Computed values

dhcp elemental silver, started as P63/mmc
functional: MS2
remark: doubtful: it includes the strain energy of another functional's geometry
total energy with respect to the face-centered cubic phase: 1.92 meV atom⁻¹